DFT results

Within r2SCAN+rVV10, Ta<sub>2</sub>MoO<sub>8</sub> (space group Cmm2) is found to have a unit cell volume of 258.7 Å³, a number of atoms in the cell of 22 and a volume per atom of 11.76 Å³. GeSiCSn (space group R3m) was studied in rev-vdW-DF2, where its unit cell volume (hexagonal axes, Z = 3) equals 218.0 Å³. GeSnS4 (space group I-4) was studied in DFT (PBEsol), where its conventional cell volume equals 305.6 Å³, its number of formula units Z equals 2 and its volume per atom equals 25.46 Å³. Within MACE-MPA-0 (machine-learned potential), KYHf<sub>2</sub>O<sub>6</sub> (space group Fm-3m) is found to have a volume of the unit cell of 553.5 Å³ and a number of formula units Z of 4.